## MgFe4O5 (P-1)
r²SCAN+U results
magnetic moment: 0.00 μB/formula unit

## CoCuAl2 (P4mm)
DFT-PBEsol results
remark: another spin order may be lower
total magnetic moment: 0.61 μB per formula unit

## double perovskite La2CoTiO6
r²SCAN+U results
net magnetic moment: 0.00 μB/formula unit

## orthorhombic Bi2SiO5 (Cmc21)
DFT (r2SCAN) results
magnetic moment: 0.00 μB/formula unit

## Lu2O3 (C2/c)
hybrid DFT (HSE06) results
total spin moment: 0.00 μB per formula unit

## HgCdPb3 (I4mm)
DFT (r2SCAN) results
net moment: 0.00 μB per formula unit

## UCoAl (P-62m)
DFT (r2SCAN) results
remark: doubtful
magnetic moment: 1.62 μB per formula unit

## EuIr2Sb2 (I4/mmm)
DFT-PBEsol results
remark: another spin order may be lower
total magnetic moment per formula unit: 7.09 μB

## Zr2GaSb3 (P-4m2)
DFT (r2SCAN) results
magnetic moment per formula unit: 0.00 μB

## Li3Ni2MnO6 (C2)
r²SCAN+U results
total spin moment: 6.0 μB/formula unit

## Pd8Ag (I4/mmm)
DFT (r2SCAN) results
remark: the magnetic order is undecided
total spin moment: 1.85 μB/formula unit

## NiCo5Ge3 (P63/mcm)
DFT (r2SCAN) results
remark: another spin order may be lower
total spin moment: 2.52 μB per formula unit